First-principles data

Within vdW-DF-cx, SnSeS (R3m) is found to have a barrier to sliding of 2.52 meV/Å² and a barrier to sliding, at the harder gap if there are two of 2.52 meV/Å².
karelianite (divanadium trioxide) (+1% biaxial strain in the (11-20) plane) was studied in HSE06 (remark: doubtful: it relaxed to a cell whose proportions differ from the given one's by over 8%), where its calculated band gap equals 1.13 eV. As measured, unstrained V2O3 (monoclinic, C2/c) has an optical gap of 0.66 eV (low-temperature insulating phase).
NaAgIn₂Te₄ (I-42m) was studied in PBEsol (remark: doubtful: the gap is so narrow that the bands may be inverted), where its hole mass (harmonic mean over directions) equals 0.147 m_e.
V₂CrIr₉ (P4/mmm) was studied in r²SCAN, where its mean Bader charge (V) equals 1.41 e, its mean Bader charge (Cr) equals 1.15 e and its mean Bader charge (Ir) equals -0.44 e.
SnF2 (P-3m1) was studied in r²SCAN+rVV10, where its calculated least direct gap equals 3.76 eV and its calculated band gap with spin-orbit coupling equals 3.34 eV.
Within r²SCAN, Pb₄GeSTe₄ (I4mm) is found to have a calculated smallest direct gap of 0.842 eV.
Within r²SCAN, Va_Zr⁰ in ordered Hf₀.₈₇₅Zr₀.₁₂₅O₂ (I-4m2) (Zr-rich) is found to have a unrelaxed formation energy of 18.18 eV and a change of net moment of 2 μB.
(Cl₂)(AsF₆) (C2/m) was studied in r²SCAN+rVV10, where its energy above hull equals 9 meV/atom, its cohesive energy equals 2.91 eV/atom and its density equals 3.20 g/cm³.